DFT results

With PET-MAD-S 1.6+D3(BJ) (machine-learned potential), we obtain for Al₃PSb₂ [I4̄m2] (+2.25% shear strain between [001] and [100]) an energy relative to the unstrained cell of 1.851 meV/atom and a shear stress of 1.017 GPa.

Calculations on BaCd₂CSe [P3m1] (+2% biaxial strain in the (0001) plane, other dimensions held) with LDA yield an energy relative to the unstrained cell of 8.085 meV/atom and a mean in-plane stress, positive in tension of 2.745 GPa.

With Tersoff (force field), we obtain for zinc-blende ZnO (+3% biaxial strain in the (111) plane, other dimensions held) an energy relative to the unstrained cell of 20.49 meV/atom and a mean in-plane stress, positive in tension of 8.739 GPa.

Calculations on AlB2-type tantalum diboride [P6/mmm] (-3.6% uniaxial strain along [11-20]) with PET-MAD-S 1.6 (machine-learned potential) yield an energy relative to the unstrained cell of 17.10 meV/atom and a uniaxial stress, positive in tension of -16.78 GPa.

With PET-OMat-S (machine-learned potential), we obtain for cubic sodium selenoantimonate (+0.5% biaxial strain in the (001) plane) an energy relative to the unstrained cell of 0.139 meV/atom and a mean in-plane stress, positive in tension of 0.152 GPa.

Calculations on NaNCO [R3m] (+2% biaxial strain in the (11-20) plane) with AM05 yield an energy relative to the unstrained cell of 1.664 meV/atom and a mean in-plane stress, positive in tension of 1.113 GPa.

With MACE-MPA-0 (machine-learned potential), we obtain for B1 zirconium monocarbide (-1.5% uniaxial strain along [110]) an energy relative to the unstrained cell of 4.475 meV/atom and a uniaxial stress, positive in tension of -7.286 GPa.

Calculations on SnGe (tin germanide) [F4̄3m] (-1.6% biaxial strain in the (001) plane) with GFN1-xTB (tight binding) yield an energy relative to the unstrained cell of 3.179 meV/atom and a mean in-plane stress, positive in tension of -1.149 GPa.